Simulation summary

compound  symmetry  method  remark  result
KRbS  P63/mmc  MACE-MPA-0 (machine-learned potential)  doubtful: the cell is unstable against strain in DFT  elastic constant C11 30.41 GPa; elastic constant C12 33.57 GPa; elastic constant C13 8.14 GPa; elastic constant C33 26.52 GPa; elastic constant C44 11.62 GPa
LuMnO3  P63cm  optB88-vdW  -  total magnetic moment per atom 0.27 μ_B/atom